r²SCAN run on hexagonal zirconium lead telluride Zr5Pb3Te (P63/mcm, #193) finished: plasma frequency ωp = 2.11 eV, root-mean-square Fermi velocity = 3.74 ×10⁵ m/s, product of electrical resistivity ρ and carrier mean free path λ = 43.6 ×10⁻¹⁶ Ω m², ħω_p,min = 1.82 eV, maximum plasma energy ħω_p = 2.58 eV, ρλ product along the best axis = 30.8 ×10⁻¹⁶ Ω m²
r²SCAN run on trigonal Ca-Ga-Al compound Ca2Ga6Al (P-3m1, #164) finished: plasma frequency ωp = 5.20 eV, root-mean-square Fermi velocity = 8.02 ×10⁵ m/s, product of electrical resistivity ρ and carrier mean free path λ = 15.5 ×10⁻¹⁶ Ω m², ħω_p,min = 3.32 eV, maximum plasma energy ħω_p = 5.92 eV, ρλ product along the best axis = 12.5 ×10⁻¹⁶ Ω m²
r²SCAN+rVV10 run on orthorhombic LaSTe2 (Cmcm, #63) finished: plasma frequency ωp = 6.48 eV, root-mean-square Fermi velocity = 16.9 ×10⁵ m/s, product of electrical resistivity ρ and carrier mean free path λ = 19.8 ×10⁻¹⁶ Ω m², ħω_p,min = 0.23 eV, maximum plasma energy ħω_p = 7.95 eV, ρλ product along the best axis = 13.1 ×10⁻¹⁶ Ω m²
r²SCAN run on hexagonal W-Rh-Ir compound W2Rh3Ir3 (P-6m2, #187) finished: plasma frequency ωp = 4.44 eV, root-mean-square Fermi velocity = 4.02 ×10⁵ m/s, product of electrical resistivity ρ and carrier mean free path λ = 10.9 ×10⁻¹⁶ Ω m², ħω_p,min = 4.18 eV, maximum plasma energy ħω_p = 4.92 eV, ρλ product along the best axis = 8.79 ×10⁻¹⁶ Ω m²
r²SCAN run on tetragonal Mg-Ru-Ga compound MgRu2Ga2 (P4/mbm, #127) finished: plasma frequency ωp = 2.44 eV, root-mean-square Fermi velocity = 3.00 ×10⁵ m/s, product of electrical resistivity ρ and carrier mean free path λ = 26.5 ×10⁻¹⁶ Ω m², ħω_p,min = 2.36 eV, maximum plasma energy ħω_p = 2.60 eV, ρλ product along the best axis = 23.5 ×10⁻¹⁶ Ω m²
r²SCAN run on monoclinic titanium palladium copper arsenide Ti3Pd2Cu2As4 (Pm, #6) finished: plasma frequency ωp = 1.67 eV, root-mean-square Fermi velocity = 1.94 ×10⁵ m/s, product of electrical resistivity ρ and carrier mean free path λ = 36.6 ×10⁻¹⁶ Ω m², ħω_p,min = 1.38 eV, maximum plasma energy ħω_p = 1.98 eV, ρλ product along the best axis = 27.0 ×10⁻¹⁶ Ω m²
r²SCAN run on orthorhombic scandium platinum silicide Sc3Pt2Si3 (Cmcm, #63) finished: plasma frequency ωp = 2.75 eV, root-mean-square Fermi velocity = 4.09 ×10⁵ m/s, product of electrical resistivity ρ and carrier mean free path λ = 28.3 ×10⁻¹⁶ Ω m², ħω_p,min = 2.05 eV, maximum plasma energy ħω_p = 3.24 eV, ρλ product along the best axis = 23.3 ×10⁻¹⁶ Ω m²
r²SCAN run on orthorhombic Y-Ir-Pd-Al compound Y2IrPdAl4 (Amm2, #38) finished: plasma frequency ωp = 3.80 eV, root-mean-square Fermi velocity = 4.19 ×10⁵ m/s, product of electrical resistivity ρ and carrier mean free path λ = 15.8 ×10⁻¹⁶ Ω m², ħω_p,min = 3.02 eV, maximum plasma energy ħω_p = 4.64 eV, ρλ product along the best axis = 11.4 ×10⁻¹⁶ Ω m²